Formula, Symmetry, Theory, Cell volume V [Å³], Number of atoms in the cell
ErCu₂As₂, "P3̄m1, #164", r2SCAN, 91.51, 5